Simulation summary

compound & symmetry & theory & result \\
\hline
ScTi$_{5}$In$_{6}$ & Immm, no. 71 & DFT-r2SCAN & volume of the conventional unit cell 474.2 Å³; number of atoms in the cell 24; volume per atom 19.76 Å³ \\
HfTiN & Cmmm & DFT-PBEsol & volume of the conventional unit cell 162.5 Å³; number of formula units Z 4; volume per atom 13.54 Å³ \\